| Compound | Space group | Theory | Calculated band-gap energy [eV] |
|---|---|---|---|
| Sr2Au4GeSi3 | P-4m2 | HSE06 | 0.00 |
| CuMnSnSe4 | Imma | HSE06 | 0.00 |